Computed values

Al₂Ru (P3̄m1) by SevenNet-0 (machine-learned potential) => conventional cell volume (3 atoms) 43.37 Å³
RhMn₃ (Immm) by r2SCAN meta-GGA => unit cell volume 112.2 Å³, number of formula units Z 2
YSbI₆ (R3) by PET-OMat-S+D3(BJ) (machine-learned potential) => cell volume (hexagonal axes, Z = 3) 986.0 Å³
In3SbTe2 (Immm) by PET-OMat-S (machine-learned potential) => unit cell volume 364.5 Å³, number of formula units Z 2
GaBe₂N₂Cl (P6̄m2) by PET-OMAD-S+D3(BJ) (machine-learned potential) => unit cell volume (6 atoms) 57.82 Å³, volume per atom 9.636 Å³
Rh₇Ta (Fm3̄m) by r2SCAN meta-GGA => cell volume 451.0 Å³, number of atoms in the cell 32
NbTaCCl₂ (R3m) by r²SCAN+rVV10 => volume of the conventional unit cell (hexagonal axes) 236.2 Å³, number of atoms in the cell 15
RhV₆Si (Pm3̄) by GGA-PBEsol => volume of the conventional unit cell 102.9 Å³, number of formula units Z 1
Al₂Ru₅Ta₂Ti (P4/mmm) by r²SCAN+SOC => cell volume 145.6 Å³, number of formula units Z 1
Pb₃SSe₂ (P3̄m1) by GGA-PBEsol => unit cell volume (Z = 1) 164.8 Å³
CsBrCl4 (P-1) by r²SCAN+rVV10 => unit-cell volume 374.3 Å³, number of atoms in the cell 12
WVC (I4̄m2) by r2SCAN meta-GGA => unit cell volume (12 atoms) 141.4 Å³
AlCuO₂ (R3̄m) by SevenNet-l3i5 (machine-learned potential) => cell volume V (hexagonal axes) 117.3 Å³, number of formula units Z 3
Zr₄CaN₅ (I4/m) by r2SCAN meta-GGA => cell volume V (20 atoms) 247.0 Å³
Al₄Fe₅Mn (C2/m) by r2SCAN meta-GGA => unit-cell volume 257.6 Å³, number of formula units Z 2
wurtzite InSb by GGA-PBEsol => unit cell volume (Z = 2) 138.5 Å³
W₇HfN₈ (Cmmm) by r2SCAN meta-GGA => unit cell volume (32 atoms) 338.1 Å³
tetragonal CuKF₃ (I4/mcm) by B3LYP => volume of the unit cell (20 atoms) 284.0 Å³
B₂NAs (P6̄m2) by r²SCAN+rVV10 => cell volume V 54.07 Å³, number of formula units Z 1, volume per atom 13.52 Å³
Fe₃Fr₂S₄ (Ibam) by r²SCAN+rVV10 => cell volume V 893.9 Å³, number of atoms in the cell 36
Na₆O₂ClBr (Cmmm) by GGA-PBEsol => conventional cell volume 368.3 Å³, number of formula units Z 2, volume per atom 18.41 Å³
In₃Pt₂Cs (P4/nmm) by r²SCAN+rVV10 => unit cell volume (Z = 2) 311.3 Å³
AlLiS₂ (P4₁2₁2) by r²SCANh => cell volume V (16 atoms) 327.7 Å³
ordered In₀.₂₅Ga₀.₇₅Te₀.₇₅Se₀.₂₅ (Cm) by PET-OMat-S+D3(BJ) (machine-learned potential) => conventional cell volume (16 atoms) 476.2 Å³, volume per atom 29.76 Å³
CoAsP₂ (Imm2) by r²SCAN+rVV10 => unit cell volume 482.9 Å³, number of formula units Z 8
ordered Sc₀.₂₅Ga₀.₂₅Al₀.₂₅In₀.₂₅N (Pm) by GGA-PBEsol => conventional cell volume (8 atoms) 102.6 Å³, volume per atom 12.82 Å³
NiRuSi₄ (R3̄m) by GGA-PBEsol => cell volume (hexagonal axes, 18 atoms) 250.7 Å³, volume per atom 13.93 Å³
Ga5Sb4Bi (R3m) by SevenNet-l3i5 (machine-learned potential) => conventional cell volume (hexagonal axes, 30 atoms) 910.4 Å³, volume per atom 30.35 Å³
Sr2SnTiO6 (Fm-3m) by r2SCAN meta-GGA => conventional cell volume 508.5 Å³, number of atoms in the cell 40
Rh₄Rb₂P₃ (I4/mmm) by r2SCAN meta-GGA => cell volume (18 atoms) 433.1 Å³
BiPt₆Cr (P4/mmm) by GGA-PBEsol => volume of the unit cell 127.3 Å³, number of formula units Z 1
Ge₄SnS₃Se₂ (Imm2) by GGA-PBEsol => conventional cell volume 427.1 Å³, number of formula units Z 2